KYbSiS4 [P21]
functional: PBE+D3
unit cell volume (14 atoms): 330.7 Å³

In2 O2 Sr2 Te3 [C2/m, no. 12]
functional: r2SCAN
conventional cell volume (18 atoms): 470.0 Å³

Al3 Ga1 In1 Sb5 [R3m, no. 160]
functional: LDA
unit cell volume (hexagonal axes, 30 atoms): 878.9 Å³

MgLa4Ag2Zn [C2/m]
functional: PBEsol
volume of the conventional unit cell: 430.1 Å³
number of atoms in the cell: 16

F4 Fr1 H5 I2 O6 [P21/c, no. 14]
functional: r2SCAN
cell volume: 508.7 Å³
number of atoms in the cell: 36
volume per atom: 14.13 Å³

Hg4 S3 Se3 Zn2 [P3m1, no. 156]
functional: BEEF-vdW
cell volume: 326.2 Å³
number of formula units Z: 1
volume per atom: 27.19 Å³

Hf2 Mo2 V1 [R-3m, no. 166]
functional: PET-MAD-S 1.6 (machine-learned potential)
unit-cell volume (hexagonal axes): 259.5 Å³
number of atoms in the cell: 15
volume per atom: 17.30 Å³

Al1 C1 Mn3 [Pm-3m, no. 221]
functional: SevenNet-l3i5 (machine-learned potential)
unit cell volume: 55.22 Å³
number of formula units Z: 1
volume per atom: 11.04 Å³

CsRbSn2I5Cl [Pmc21]
functional: r2SCAN
unit cell volume: 878.8 Å³
number of atoms in the cell: 20
volume per atom: 43.94 Å³

Ga1 Ge1 Y1 [P-62m, no. 189]
functional: PET-OMAD-S (machine-learned potential)
cell volume V (Z = 3): 181.7 Å³

Cs6 O1 Te2 [P-3m1, no. 164]
functional: SevenNet-l3i5 (machine-learned potential)
unit cell volume (Z = 1): 394.2 Å³

rock-salt ScC
functional: PET-OMAD-S (machine-learned potential)
unit-cell volume: 99.38 Å³
number of formula units Z: 4

Mo1 N2 W1 [Imm2, no. 44]
functional: PBE
unit cell volume: 82.33 Å³
number of formula units Z: 2

C8 Rb1 [P6/mmm, no. 191]
functional: PET-OMat-S (machine-learned potential)
unit cell volume (9 atoms): 124.9 Å³

Pd5Si [C2/m]
functional: SevenNet-l3i5 (machine-learned potential)
conventional cell volume (12 atoms): 180.4 Å³
volume per atom: 15.03 Å³

Ge2 Rh2 Zn1 [P-3m1, no. 164]
functional: r2SCAN
conventional cell volume: 77.50 Å³
number of atoms in the cell: 5

PbCl4 [C2/c]
functional: PBEsol+D3(BJ)
unit-cell volume: 537.9 Å³
number of atoms in the cell: 20

O4 Ti1 W1 [Cmmm, no. 65]
functional: PBE
cell volume (12 atoms): 133.1 Å³

CaIrGaZn [R3m]
functional: PET-OMAD-S (machine-learned potential)
unit cell volume (hexagonal axes, Z = 3): 243.9 Å³

Cd6 S3 Se1 Te2 [P31m, no. 157]
functional: PET-OMat-S+D3(BJ) (machine-learned potential)
cell volume V (Z = 1): 345.2 Å³

In2 Pd1 Sn1 [Cmmm, no. 65]
functional: r2SCAN-L
unit-cell volume: 205.0 Å³
number of atoms in the cell: 8

Au1 Cu2 Y3 [P-3m1, no. 164]
functional: PET-OMAD-S (machine-learned potential)
unit-cell volume (Z = 1): 125.6 Å³
volume per atom: 20.93 Å³

Ag2 Au1 Sb1 Te4 [I-42m, no. 121]
functional: BEEF-vdW
cell volume: 556.3 Å³
number of atoms in the cell: 16
volume per atom: 34.77 Å³

SnGe2Se3 [Cm]
functional: PBEsol
unit cell volume: 281.6 Å³
number of formula units Z: 2
volume per atom: 23.47 Å³